Computed values

r²SCAN+rVV10 with HSE06 band edges run on Ga4Sb3As (P-43m), O on As's site finished: unpaired electron count at charge +1 = 0.00, unpaired electron count at charge 0 = 1, unpaired electron count at charge -1 = 0.00
r²SCAN with HSE06 band edges run on scheelite-type YVO4, vanadium-site vacancy (v_V) finished: unpaired electron count at charge +2 = 1, unpaired electron count at charge +1 = 0.00, unpaired electron count at charge 0 = 1, unpaired electron count at charge -1 = 0.00, unpaired electron count at charge -2 = 1
r²SCAN+rVV10 with HSE06 band edges run on La3ZnGaSe7 (No. 173), La-site vacancy (V_La) finished: unpaired electron count at charge +1 = 0.00, unpaired electron count at charge -2 = 1, unpaired electron count at charge -3 = 0.00
r²SCAN with HSE06 band edges run on triclinic CaGe2O5, N atom occupying an O lattice site (N_O), 2i Wyckoff site with reduced coordinates (0.38, 0.23, 0.07) finished: unpaired electron count at charge +3 = 0.00, unpaired electron count at charge +2 = 1, unpaired electron count at charge +1 = 0.00, unpaired electron count at charge 0 = 1, unpaired electron count at charge -1 = 0.00
r²SCAN with HSE06 band edges run on half-Heusler HfCoSb (No. 216), Sb-site vacancy (V_Sb) finished: unpaired electron count at charge +1 = 0.00, unpaired electron count at charge 0 = 1, unpaired electron count at charge -2 = 3
r²SCAN+rVV10 with HSE06 band edges run on WS2 (P-6m2), Cl on S's site, site 2h at 1/3 2/3 0.08 finished: unpaired electron count at charge +1 = 0.00, unpaired electron count at charge 0 = 1
r²SCAN+rVV10 with HSE06 band edges run on C20H10BF2N3S4 (No. 2), H-site vacancy (V_H), 2i Wyckoff site with reduced coordinates (0.34, 0.01, 0.49) finished: unpaired electron count at charge 0 = 1, unpaired electron count at charge -1 = 0.00
r²SCAN with HSE06 band edges run on Ca3WO6 (R-3), Nb on W's site, site 3b at 0 0 0.5 finished: unpaired electron count at charge +1 = 0.00, unpaired electron count at charge 0 = 1, unpaired electron count at charge -1 = 0.00